First-principles data

Ba$_{3}$Zr$_{2}$S$_{7}$ (space group I4/mmm, No. 139)
functional: r2SCAN+rVV10
volume of the conventional unit cell (Z = 2): 638.6 Å³
volume per atom: 26.61 Å³

Sn$_{2}$TiSe$_{3}$Te$_{3}$ (space group Cm, No. 8)
functional: r2SCAN+rVV10
volume of the conventional unit cell (18 atoms): 510.3 Å³
volume per atom: 28.35 Å³